According to r2SCAN, tetragonal AgBS<sub>2</sub>O<sub>8</sub> (No. 130) has a m<sub>e</sub>* in the ab plane of 0.68 m₀ and an electron effective mass along the c axis of 0.79 m₀.
According to r²SCAN+rVV10, monoclinic NaCuInCl<sub>6</sub> (No. 5) has a separation of the two highest valence bands in the VBM spin channel of 0.33 eV.
At the r²SCAN+rVV10 level, a neutral Te vacancy in Ta2Te3 (C2/m) (site 4i at 0.4 0 0.03, Te-rich) shows an unrelaxed formation energy E<sub>f</sub> of 3.32 eV and a change in total magnetic moment of 0.0 Bohr magnetons.
According to r2SCAN, monoclinic AgZnAsS<sub>3</sub> (No. 9) has a maximum e<sub>33</sub> over all directions of 0.42 C/m2, a largest longitudinal piezoelectric charge coefficient of 8.0 pC/N, a maximum piezoelectric strain constant in shear of 12.6 pC/N, an absolute value of the hydrostatic piezoelectric charge coefficient of 7.4 pC/N, a maximum longitudinal piezoelectric voltage coefficient g<sub>33</sub>* of 88.1 mV m/N and a highest thickness coupling coefficient k_t² of 3.2 %.
According to HSE06, Zr<sub>Al</sub><sup>0</sup> in tetragonal ZrCr<sub>2</sub>Al<sub>4</sub> (No. 139) (28-atom supercell) has an average DOS within approximately ±0.4 eV of the Fermi level of 0.429 states/eV per atom.
According to r²SCAN+rVV10, Sb2OSe2 (C2/m) (at 300 K) has a median speed of heat-carrying phonons along the highest-κ direction of 1.9 km s⁻¹ and a median lifetime of phonons carrying heat along the best-conducting direction of 5.3 ps.
At the r²SCAN+U level, monoclinic La<sub>2</sub>MgMoO<sub>6</sub> (No. 14) shows a Weiss constant θ of -1.3 K.
At the r²SCAN with spin–orbit coupling level, positive charge carriers (holes) in orthorhombic In<sub>2</sub>S<sub>3</sub> (No. 36) shows a S at carrier concentration 1e+18 cm⁻³ and T = 900 K of 797 μV/K, a S at carrier concentration 1e+19 cm⁻³ and T = 900 K of 598 μV/K, a S at carrier concentration 1e+20 cm⁻³ and T = 900 K of 400 μV/K and a S at carrier concentration 1e+21 cm⁻³ and T = 900 K of 201 μV/K.